We ran r²SCAN on Y2V4Al3C3 (C2/c) and found that its volume of the conventional unit cell (Z = 4) is 684.0 Å³ and its volume per atom is 14.25 Å³.
We ran mBEEF on ordered Ba₀.₅Sr₁.₅MgAsP (Cm) and found that its volume of the conventional unit cell (20 atoms) is 579.4 Å³.
We ran MACE-MPA-0 (machine-learned potential) on TaAlSn₂O₆ (P4/mmm) and found that its volume of the conventional unit cell is 124.4 Å³, its number of formula units Z is 1 and its volume per atom is 12.44 Å³.
When Al₂Sc₂YN₅ (R3m) is calculated with GGA-PBEsol, the volume of the conventional unit cell (hexagonal axes, Z = 3) is 319.5 Å³.